NiCr2O4 [Fd-3m] / r2SCAN0 / volume of the unit cell (Z = 8) 569.5 Å³
NiBeSi [P4/nmm] / r²SCAN / volume of the unit cell 66.24 Å³ / number of atoms in the cell 6
Gd2SnO2Br4 [P-3m1] / r2SCAN+rVV10 / volume of the unit cell 224.7 Å³ / number of atoms in the cell 9
Sc<sub>5</sub>Tc<sub>2</sub>C<sub>7</sub> [Cmmm, no. 65] / r²SCAN / volume of the unit cell (28 atoms) 341.3 Å³
Bi3InS6 [R3m] / r2SCAN+D3(BJ) / volume of the unit cell (hexagonal axes) 752.7 Å³ / number of atoms in the cell 30
Ca<sub>3</sub>AsP<sub>2</sub> [P-62m, no. 189] / HSE06+D3 / volume of the unit cell 282.7 Å³ / number of atoms in the cell 12
AgGaV<sub>2</sub>O<sub>7</sub> [C2, no. 5] / HSE / volume of the unit cell (22 atoms) 278.3 Å³ / volume per atom 12.65 Å³
KScZrO<sub>4</sub> [P-42<sub>1</sub>m, no. 113] / r²SCAN / volume of the unit cell 402.1 Å³ / number of formula units Z 4